When monoclinic RbTlO [#12] is calculated with r2SCAN+rVV10, the Bader partial charge averaged over Rb sites is 0.78 e, the Bader partial charge averaged over Tl sites is 0.46 e and the Bader partial charge averaged over O sites is -1.24 e.